ScNb2O6 [#14]
functional: r2SCAN meta-GGA
remark: the magnetic order is undecided
largest site-resolved magnetic moment: 0.22 μB
saturation magnetisation μ_0M_s: 0.10 T
magnitude of the spin polarisation P at the Fermi energy: 70 %
energy by which FM order is favored over the best competing order: 2 meV per magnetic atom

Li3CeSb2 [#164], at 300 K
functional: r2SCAN meta-GGA
frequency at which the normalised accumulated lattice thermal conductivity reaches 50%: 47 cm^-1
frequency at which the normalised accumulated lattice thermal conductivity reaches 90%: 87 cm^-1

Sr3GeO5 [#130], Eu(Sr), site 4c at 0.25 0.25 -0.01, in the growth that favours it most
functional: r²SCAN with HSE06 band edges
defect formation energy ΔH_D,q (q = +1, E_F = E_V): -2.21 eV
defect formation energy ΔH_D,q (q = 0, E_F = E_V): 0.38 eV

Dy2O2(CN2) [#164], at 600 K
functional: r2SCAN meta-GGA
lattice thermal conductivity: 4.2 W/(m·K)
lattice thermal conductivity without isotope scattering: 4.2 W/(m·K)
lattice thermal conductivity at a grain size of 100 nm: 3.5 W/(m·K)
thermal diffusivity due to phonons: 1.6 mm²/s
volumetric specific heat at constant volume: 2.63 MJ/(m³ K)
heat-capacity-weighted anharmonic phonon linewidth as a percentage of frequency: 6.3